First-principles data

Compound	Space group	Theory	Remark	Result
cubic C4Ta3Ti	Pm-3m	r2SCAN meta-GGA	-	volume of the conventional unit cell 87.40 Å³; number of atoms in the cell 8
rhombohedral Mo3N6NbTi2	R3	r²SCAN+SOC	-	volume of the conventional unit cell (hexagonal axes) 359.5 Å³; number of atoms in the cell 36; volume per atom 9.987 Å³
PbGeSi3	Imm2	DFT (PBEsol)	-	volume of the conventional unit cell 476.1 Å³; number of atoms in the cell 20
orthorhombic Mo4NiPt2Rh	Amm2	r2SCAN meta-GGA	-	volume of the conventional unit cell 233.3 Å³; number of atoms in the cell 16; volume per atom 14.58 Å³
rhombohedral Au3Ca2Pt	R-3m	DFT (PBEsol)	-	volume of the conventional unit cell (hexagonal axes, 18 atoms) 358.3 Å³; volume per atom 19.90 Å³
hexagonal GeLaLi	P63mc	r2SCAN meta-GGA	-	volume of the conventional unit cell 141.6 Å³; number of formula units Z 2
orthorhombic Se4SnSr2	Ama2	r²SCAN+rVV10	-	volume of the conventional unit cell (Z = 4) 843.1 Å³
orthorhombic MoNbS4	Pmma	PBE+D3(BJ)	-	volume of the conventional unit cell 215.1 Å³; number of atoms in the cell 12
monoclinic ordered In0.5Ga0.5Al2BiSb2	Cm	r2SCAN meta-GGA	-	volume of the conventional unit cell 749.3 Å³; number of atoms in the cell 24
triclinic C30H28Cl2N4O2Pt	P-1	r²SCAN+rVV10	-	volume of the conventional unit cell 656.6 Å³; number of atoms in the cell 67
BiTiO3	R3m	r2SCAN meta-GGA	-	volume of the conventional unit cell (hexagonal axes) 190.5 Å³; number of atoms in the cell 15; volume per atom 12.70 Å³
monoclinic ordered NaGaSe0.5Te1.5	C2	r²SCAN+D3(BJ)+SOC	-	volume of the conventional unit cell 493.7 Å³; number of atoms in the cell 16; volume per atom 30.86 Å³
orthorhombic Co6CuNi3Ru6	Fmm2	r2SCAN meta-GGA	doubtful	volume of the conventional unit cell 768.5 Å³; number of atoms in the cell 64; volume per atom 12.01 Å³
trigonal ordered Al0.25Ga0.75N	P3m1	PET-OMat-S+D3(BJ) (machine-learned potential)	-	volume of the conventional unit cell (8 atoms) 89.85 Å³; volume per atom 11.23 Å³
orthorhombic CaH2	-	vdW-DF3-opt2	-	volume of the conventional unit cell (Z = 4) 138.2 Å³; volume per atom 11.52 Å³
tetragonal BaO4SrTi	I4mm	r²SCAN+rVV10	-	volume of the conventional unit cell (14 atoms) 200.6 Å³; volume per atom 14.33 Å³
tetragonal AgY5	P4/mmm	DFT (PBEsol)	-	volume of the conventional unit cell 170.4 Å³; number of formula units Z 1
LiMo2O4	P-1	r²SCAN+U	-	volume of the conventional unit cell 74.83 Å³; number of atoms in the cell 7
tetragonal PtTa2	I4/mcm	EAM (force field)	-	volume of the conventional unit cell 213.5 Å³; number of atoms in the cell 12
hexagonal Mo3Se3Tl	P63/m	r2SCAN meta-GGA	-	volume of the conventional unit cell 325.1 Å³; number of atoms in the cell 14; volume per atom 23.22 Å³
hexagonal Al2FSb	P-6m2	rev-vdW-DF2	-	volume of the conventional unit cell 158.2 Å³; number of atoms in the cell 8
orthorhombic Ag2La3	Fmmm	DFT (PBEsol)	-	volume of the conventional unit cell 550.1 Å³; number of atoms in the cell 20
monoclinic Mo3N4Nb	C2/m	PET-OMAD-S (machine-learned potential)	-	volume of the conventional unit cell 160.2 Å³; number of formula units Z 2
CsGaSe2-mC16	-	r²SCAN+rVV10	-	volume of the conventional unit cell (16 atoms) 532.2 Å³; volume per atom 33.26 Å³
tetragonal Br6CsRuTl	P4/nmm	r2SCAN meta-GGA	-	volume of the conventional unit cell (18 atoms) 580.0 Å³; volume per atom 32.22 Å³
trigonal ordered Cd0.75Mg0.25Se0.625Te0.375	P3m1	r2SCAN meta-GGA	-	volume of the conventional unit cell (16 atoms) 490.2 Å³; volume per atom 30.64 Å³
orthorhombic AgHg3Nb6	Amm2	HSEsol+SOC	-	volume of the conventional unit cell 360.9 Å³; number of atoms in the cell 20
LaCo2P2	P4/nmm	PET-OMat-S (machine-learned potential)	-	volume of the conventional unit cell (Z = 2) 150.9 Å³; volume per atom 15.09 Å³
monoclinic LaNaS4Sr2	P2/m	PET-OMAD-S (machine-learned potential)	-	volume of the conventional unit cell 205.7 Å³; number of atoms in the cell 8
hexagonal NbS2	P63/mmc	DFT (PBE)	-	volume of the conventional unit cell (Z = 2) 131.6 Å³; volume per atom 21.94 Å³
tetragonal As2CaLi2	I4/mmm	r²SCANh	-	volume of the conventional unit cell (10 atoms) 190.6 Å³
rhombohedral Ni2Si3Ti	R3m	PET-OMAD-S (machine-learned potential)	-	volume of the conventional unit cell (hexagonal axes, Z = 3) 244.0 Å³